Simulation summary

At the PBEsol level, Cd4SnSe4Te in R3m shows a unit-cell volume (hexagonal axes, Z = 3) of 723.6 Å³.
At the vdW-DF-cx level, L12 Ag3In shows a unit-cell volume (4 atoms) of 72.67 Å³.
At the EAM (force field) level, hcp Al shows a unit-cell volume (2 atoms) of 33.97 Å³.
At the HSE06+D3 level, kesterite Cu2ZnGeS4 in I-4 shows a unit-cell volume (16 atoms) of 290.2 Å³.
At the r2SCAN level, Ti4TaIr in C2/m shows a unit-cell volume (12 atoms) of 195.5 Å³ and a volume per atom of 16.29 Å³.
According to MACE-MPA-0 (machine-learned potential), BaPdSn2 in R-3m has a unit-cell volume (hexagonal axes, 12 atoms) of 348.6 Å³.
According to r2SCAN, Mg2Ge2SbP3 in C2 has a unit-cell volume of 385.0 Å³ and a number of formula units Z of 2.
According to rVV10, BaB6 in Pm-3m has a unit-cell volume (Z = 1) of 78.12 Å³.
According to r²SCAN+D3(BJ), In4GaAs3Sb2 in R3m has a unit-cell volume (hexagonal axes) of 886.8 Å³, a number of formula units Z of 3 and a volume per atom of 29.56 Å³.
At the PBE level, TiAl2 in Cmmm shows a unit-cell volume (Z = 4) of 191.7 Å³.
According to N12, TaW2Pb in Ama2 has a unit-cell volume (Z = 4) of 281.2 Å³ and a volume per atom of 17.58 Å³.
According to LDA, Sr2TiGaN in P4/mmm has a unit-cell volume (5 atoms) of 109.8 Å³ and a volume per atom of 21.97 Å³.